When W₅Na₄S₂₀ (P1, No. 1) is calculated with r2SCAN+rVV10, the heat of formation is -0.7 eV/atom.
When cubic cobalt disilicide (111) deposited on rhombohedral RbLuSe₂ (101̄4) is calculated with r2SCAN+rVV10 with HSE06 band edges (remark: this method failed a lab check: a barrier's change between two metals on one substrate), the n-type barrier height is 1.26 eV and the p-type barrier height is 1.39 eV.
When a nanosheet of MoWS₂Te₂ (P2/m, No. 10) (2 layers) is calculated with rVV10, the energy of cleavage is 0.5 J m⁻².
When a neutral Mg-on-Au antisite defect (site 1 of 2) in Au₆NiMg (P4/mmm, No. 123) (32-atom cell) is calculated with LDA, the density of electronic states g(E) within roughly 0.4 eV on either side of the Fermi level is 0.470 states/eV per atom.
When the (112̄0) surface plane of MnCuS₂ (R3m, No. 160) is calculated with r²SCAN, the work function φ is 5.5 eV.
When Be2GeSiP4 (I-4) is calculated with r²SCAN, the static dielectric constant κ is 10.
When SnZn₂SiAs₄ (I4̄, No. 82) is calculated with GW (G0W0 from r2SCAN), the computed minimum direct band gap is 1.41 eV, the QP weight at the VBM is 0.77, the QP renormalization factor Z_CBM is 0.78, the computed band gap including spin-orbit coupling is 1.31 eV and the computed lowest direct bandgap including spin-orbit interaction is 1.31 eV.
We ran revTPSS on L21 GaCo₂Hf (-3% uniaxial strain along [111]) and found that its density of electronic states g(E) within roughly 0.2 eV on either side of the Fermi level is 0.348 states/eV per atom, its mean carrier speed at the Fermi energy is 3.909 10⁵ m/s, its degree of spin polarisation around E_F is 91.83 % and its highest spin magnetic moment among all atomic sites is 0.607 μ_B.
We ran r2SCAN+rVV10 on BeHgTe₂ (Pna2₁, No. 33) and found that its density of states effective mass for electrons is 0.63 m_e, its effective conduction band density of states (300 K) is 1.2e+19 per cm³, its gap to the next-higher conduction band is 0.06 eV, its hole effective mass m_h* is 0.66 m_e, its hole DOS mass m_dh is 0.99 m_e and its effective density of states for holes at T = 300 K is 2.5e+19 per cm³.
When cubic MgSe₂ (100) covered by tetragonal tin(IV) fluoride (001) is calculated with r2SCAN+rVV10 with HSE06 band edges, the valence band offset E_v(SnF₄) − E_v(MgSe₂) is -4.51 eV and the conduction band offset E_c(SnF₄) − E_c(MgSe₂) is -1.63 eV.
We ran r²SCAN on ordered Hf₀.₈₇₅Zr₀.₁₂₅O₂ (I4̄m2, No. 119) and found that its number of 5d electrons per hafnium atom in filled states is 1.6, its occupied Hf 5d band center relative to the valence band maximum is -3.22 eV, its number of 4d electrons per zirconium atom in filled states is 1.7, its occupied Zr 4d band center relative to the valence band maximum is -3.17 eV, its number of 2p electrons per oxygen atom in filled states is 4.9 and its occupied O 2p band center relative to the valence band maximum is -2.20 eV.
We ran RPA on FeNbSb half-Heusler (on the r2SCAN structure) and found that its bulk modulus B_0 is 167 GPa.